DFT results

PBEsol run on sodium niobium sulfide (NaNbS2) [P63/mmc, hexagonal] finished: unit cell volume = 139.7 Å³, number of formula units Z = 2
r2SCAN run on LaAgAuIn intermetallic [F-43m, cubic] finished: unit cell volume = 372.0 Å³, number of formula units Z = 4